Within r²SCAN with HSE06 band edges, K vacancy in K3Zn2F7 (space group I4/mmm) (site 4e at 0 0 0.18, in the growth that favours it most) (remark: further charges may be stable) is found to have a formation energy with the Fermi level at midgap of -1.01 eV.

Si3Ge covered by Ga2Hf2O7 was studied in r2SCAN (remark: a learned potential made the glass; this method failed its lab check), where its insulator mass density ρ equals 7.171 g/cm³ and its high-frequency dielectric constant of the insulator equals 3.766.

Within r²SCAN+U, ZnMn4O8 (space group #166) is found to have a zz component of the Zn electric-field-gradient tensor in its principal axis system of -3.86 ×10²¹ V/m², an asymmetry parameter η of the Zn EFG tensor of 0.00, a modulus of the zinc nuclear quadrupole coupling e²Qq/h of 11.4 MHz and a highest Zn NQR frequency of 3.42 MHz.

cubic SrN2O6(111) with a fcc Au(111) overlayer was studied in r²SCAN+rVV10, where its minimum distance across the interface d_min equals 2.60 Å and its dipole potential step across the interface equals 0.308 eV.

BaPr2CoS5 (space group #140) (at T = 300 K) was studied in r2SCAN, where its intragranular κ_lat along the a axis (grain size 100 nm) equals 1.2 W/m-K, its lattice thermal conductivity κ_L of an individual 100 nm crystallite along the b axis equals 1.2 W/m-K and its lattice thermal conductivity along the c axis within a single 100 nm grain equals 1.2 W/m-K.

Within MACE-MPA-0 (machine-learned potential), TiAuAl2 (space group #123) is found to have a bulk modulus K of 133 GPa.

Cs2GaP3O10 (space group P21/c) was studied in r²SCAN shifted to the HSE06 gap, where its direct absorption onset at α = 1 μm⁻¹ equals 7.29 eV, its theoretical absorption onset relative to the band gap equals 0.98 eV, its direct absorption onset at α = 10 μm⁻¹ equals 8.36 eV, its α_direct at λ = 589 nm equals 0.00 per μm and its ideal PCE at 0.5 μm absorber thickness (direct transitions only) equals 0.0 %.

Within r2SCAN, La3Mg4 (space group I4/mmm) is found to have a real part of the dielectric constant at a wavelength of 633 nm of -14 and an ε_2 at 633 nm of 21.

Within HSE06 + SOC, hole carriers in LaPS (space group #62) is found to have a Seebeck coefficient α for a doping density of 1e+18/cm³ at 900 K of -240 uV/K, a Seebeck coefficient α for a doping density of 1e+19/cm³ at 900 K of 427 uV/K, a Seebeck coefficient α for a doping density of 1e+20/cm³ at 900 K of 347 uV/K and a Seebeck coefficient α for a doping density of 1e+21/cm³ at 900 K of 152 uV/K.

Within r2SCAN, copper cobalt tin selenide (space group #121) is found to have an elastic constant C11 of 87.3 GPa, an elastic constant C12 of 56.0 GPa, an elastic constant C13 of 53.0 GPa, an elastic constant C33 of 86.0 GPa, an elastic constant C44 of 36.3 GPa and an elastic constant C66 of 39.7 GPa.

Na2Tl2Se5S (space group Cm) was studied in TASK, where its m_e* equals 1.04 m0.

niobium oxide diiodide (space group #5) was studied in r²SCAN+rVV10, where its root-mean-square displacement of Nb along one axis at 0 K equals 0.036 Å, its root-mean-square displacement of O along one axis at 0 K equals 0.062 Å and its root-mean-square displacement of I along one axis at 0 K equals 0.040 Å.

Mn5Ni8Sn3 (space group R-3m) was studied in r²SCAN+rVV10, where its mean atomic volume equals 13 A^3/atom.

Within r2SCAN, AgCu2MnS4 (space group #121) is found to have an elastic constant C11 of 87.9 GPa, an elastic constant C12 of 68.1 GPa, an elastic constant C13 of 65.0 GPa, an elastic constant C33 of 78.0 GPa, an elastic constant C44 of 18.3 GPa and an elastic constant C66 of 24.2 GPa.

Within DD-PBE0, La2C2N4O (space group #15) is found to have a theoretical largest eigenvalue gap in the neighborhood of the Fermi level of 5.149 eV and a theoretical HOMO-LUMO energy gap ΔE_HL of 5.149 eV.

Cs3ReO5 (space group #63) was studied in r2SCAN, where its elastic constant C44 equals 11.8 GPa, its elastic constant C55 equals 18.0 GPa and its elastic constant C66 equals 15.4 GPa.